Computed values

## Hf3Bi (Pm-3n)
r2SCAN results
cell volume V: 178.0 Å³
number of atoms in the cell: 8

## Pd5 Pt1 (Cmmm, orthorhombic)
r2SCAN results
cell volume V: 179.4 Å³
number of formula units Z: 2

## As1 Ba1 Bi1 Sb1 (Cm, monoclinic)
LDA results
unit cell volume: 512.6 Å³
number of formula units Z: 4
volume per atom: 32.03 Å³

## Ga10 Ge9 N26 Zn6 (P3, trigonal)
r2SCAN results
unit cell volume: 587.0 Å³
number of atoms in the cell: 51
volume per atom: 11.51 Å³